DFT results

| Formula | Space group | Theory | Result |
|---|---|---|---|
| RbNi2F6 | Fd-3m | r2SCAN+U | unscreened plasma energy of free electrons 1.70 eV; lowest plasmon 1.54 eV; width of clear window above plasmon 6.73 eV; sunlight absorbed by an opaque piece 69 %; daylight through a 10 nm film 95 %; mean interband ε2 from 800 to 2500 nm 2.5 |
| HfBi | P213 | r2SCAN | unscreened plasma energy of free electrons 3.94 eV; lowest plasmon 16.60 eV; sunlight absorbed by an opaque piece 49 %; daylight through a 10 nm film 23 %; mean interband ε2 from 800 to 2500 nm 21 |
| tetragonal La2ZnBi4 | P-4m2, no. 115 | r2SCAN+rVV10 | unscreened plasma energy of free electrons 4.69 eV; least unscreened plasma energy over polarisations 2.19 eV; lowest plasmon 13.15 eV; sunlight absorbed by an opaque piece 47 %; daylight through a 10 nm film 25 %; width of hyperbolic range 0.13 eV |
| orthorhombic Sr2Au3Ga5 | Ibam, no. 72 | r2SCAN | unscreened plasma energy of free electrons 4.38 eV; least unscreened plasma energy over polarisations 4.15 eV; lowest plasmon 12.68 eV; plasmonic quality −ε1/ε2 at 633 nm 0.61; sunlight absorbed by an opaque piece 32 %; daylight through a 10 nm film 28 % |
| hexagonal BaRh3Zn2 | P6/mmm, no. 191 | r2SCAN | unscreened plasma energy of free electrons 3.43 eV; least unscreened plasma energy over polarisations 3.35 eV; lowest plasmon 10.97 eV; plasmonic quality −ε1/ε2 at 633 nm 0.59; sunlight absorbed by an opaque piece 37 %; daylight through a 10 nm film 32 % |
| trigonal Ni10SnP3 | P-3m1, no. 164 | r2SCAN | unscreened plasma energy of free electrons 1.35 eV; least unscreened plasma energy over polarisations 1.18 eV; lowest plasmon 19.96 eV; plasmonic quality −ε1/ε2 at 633 nm 0.17; sunlight absorbed by an opaque piece 43 %; daylight through a 10 nm film 28 % |
| hexagonal Ta4GeC2S | P-6m2, no. 187 | r2SCAN | unscreened plasma energy of free electrons 4.99 eV; least unscreened plasma energy over polarisations 4.80 eV; lowest plasmon 22.43 eV; plasmonic quality −ε1/ε2 at 633 nm 0.39; sunlight absorbed by an opaque piece 39 %; daylight through a 10 nm film 25 % |
| tetragonal Sr2Ir4GaGe3 | P-4m2, no. 115 | r2SCAN | unscreened plasma energy of free electrons 3.90 eV; least unscreened plasma energy over polarisations 2.73 eV; lowest plasmon 14.54 eV; plasmonic quality −ε1/ε2 at 633 nm 0.16; sunlight absorbed by an opaque piece 42 %; daylight through a 10 nm film 28 % |
| tetradymite-type Hf2PTe2 | R-3m | r2SCAN+rVV10 | unscreened plasma energy of free electrons 3.87 eV; least unscreened plasma energy over polarisations 1.76 eV; lowest plasmon 18.58 eV; sunlight absorbed by an opaque piece 57 %; daylight through a 10 nm film 39 %; width of hyperbolic range 0.45 eV |
| orthorhombic Ca2Ga | Pnma, no. 62 | r2SCAN | unscreened plasma energy of free electrons 1.90 eV; least unscreened plasma energy over polarisations 1.51 eV; lowest plasmon 11.05 eV; plasmonic quality −ε1/ε2 at 633 nm 0.22; sunlight absorbed by an opaque piece 45 %; daylight through a 10 nm film 29 % |
| tetragonal Ni9Al2Sn | P4/mmm, no. 123 | r2SCAN | unscreened plasma energy of free electrons 3.20 eV; least unscreened plasma energy over polarisations 2.90 eV; lowest plasmon 18.20 eV; plasmonic quality −ε1/ε2 at 633 nm 0.52; sunlight absorbed by an opaque piece 34 %; daylight through a 10 nm film 21 % |
| monoclinic Ca3Rh2H | C2/c, no. 15 | r2SCAN | unscreened plasma energy of free electrons 2.43 eV; least unscreened plasma energy over polarisations 1.71 eV; lowest plasmon 9.11 eV; sunlight absorbed by an opaque piece 53 %; daylight through a 10 nm film 27 %; width of hyperbolic range 0.00 eV |
| orthorhombic Ba2Au4Ge5 | Fmmm, no. 69 | r2SCAN | unscreened plasma energy of free electrons 3.78 eV; least unscreened plasma energy over polarisations 3.10 eV; lowest plasmon 12.07 eV; plasmonic quality −ε1/ε2 at 633 nm 0.52; sunlight absorbed by an opaque piece 36 %; daylight through a 10 nm film 31 % |
| cubic SrCu4F12 | Im-3, no. 204 | r2SCAN | unscreened plasma energy of free electrons 2.07 eV; lowest plasmon 2.52 eV; interband onset 1.76 eV; width of clear window above plasmon 8.83 eV; sunlight absorbed by an opaque piece 66 %; daylight through a 10 nm film 71 % |
| monoclinic Ti2Mo | C2/m, no. 12 | r2SCAN | unscreened plasma energy of free electrons 3.60 eV; least unscreened plasma energy over polarisations 3.34 eV; lowest plasmon 10.02 eV; plasmonic quality −ε1/ε2 at 633 nm 0.04; sunlight absorbed by an opaque piece 39 %; daylight through a 10 nm film 20 % |
| hexagonal TaRhGa | P-62m, no. 189 | r2SCAN | unscreened plasma energy of free electrons 3.08 eV; least unscreened plasma energy over polarisations 2.17 eV; lowest plasmon 15.13 eV; sunlight absorbed by an opaque piece 45 %; daylight through a 10 nm film 15 %; width of hyperbolic range 0.05 eV |
| monoclinic BaCu2Sb2 | C2/m, no. 12 | r2SCAN | unscreened plasma energy of free electrons 3.73 eV; least unscreened plasma energy over polarisations 2.35 eV; lowest plasmon 12.18 eV; sunlight absorbed by an opaque piece 52 %; daylight through a 10 nm film 34 %; width of hyperbolic range 0.07 eV |
| Sc3AgGa2 | P4/mmm | r2SCAN | unscreened plasma energy of free electrons 2.89 eV; least unscreened plasma energy over polarisations 2.62 eV; lowest plasmon 13.29 eV; plasmonic quality −ε1/ε2 at 633 nm 0.11; sunlight absorbed by an opaque piece 44 %; daylight through a 10 nm film 24 % |
| tetragonal HfZr2In | P4/mmm, no. 123 | r2SCAN | unscreened plasma energy of free electrons 3.77 eV; least unscreened plasma energy over polarisations 3.65 eV; lowest plasmon 16.06 eV; plasmonic quality −ε1/ε2 at 633 nm 0.20; sunlight absorbed by an opaque piece 38 %; daylight through a 10 nm film 23 % |
| orthorhombic LaAu2As2 | Cmcm, no. 63 | r2SCAN | unscreened plasma energy of free electrons 4.31 eV; least unscreened plasma energy over polarisations 1.86 eV; lowest plasmon 13.01 eV; sunlight absorbed by an opaque piece 45 %; daylight through a 10 nm film 27 %; width of hyperbolic range 0.48 eV |
| tetragonal Sc3MgCo2 | P4/mmm, no. 123 | r2SCAN | unscreened plasma energy of free electrons 3.89 eV; least unscreened plasma energy over polarisations 3.28 eV; lowest plasmon 13.08 eV; sunlight absorbed by an opaque piece 48 %; daylight through a 10 nm film 27 %; width of hyperbolic range 0.00 eV |
| Ca3Ga4Ge2 | C2/m | r2SCAN | unscreened plasma energy of free electrons 3.00 eV; least unscreened plasma energy over polarisations 2.66 eV; lowest plasmon 13.53 eV; sunlight absorbed by an opaque piece 55 %; daylight through a 10 nm film 21 %; width of hyperbolic range 0.00 eV |
| Ba2AgGa4Ge3 | P-4m2 | r2SCAN | unscreened plasma energy of free electrons 3.60 eV; least unscreened plasma energy over polarisations 1.50 eV; lowest plasmon 12.17 eV; plasmonic quality −ε1/ε2 at 633 nm 0.08; sunlight absorbed by an opaque piece 40 %; daylight through a 10 nm film 22 % |
| Ag8Al2Sn | C2/m | r2SCAN | unscreened plasma energy of free electrons 7.06 eV; least unscreened plasma energy over polarisations 6.92 eV; plasmonic quality −ε1/ε2 at 633 nm 0.98; sunlight absorbed by an opaque piece 23 %; daylight through a 10 nm film 28 %; width of hyperbolic range 0.00 eV |